Calculated properties

GeTeS2 (Pbcm); r²SCAN+rVV10, for the best-conducting or the mean polarisation; photon energy at which the interband ε2 reaches 1 for the best-conducting or the mean polarization 0.56 eV; lowest plasmon resonance energy (max-conductivity or avg. polarization) 2.55 eV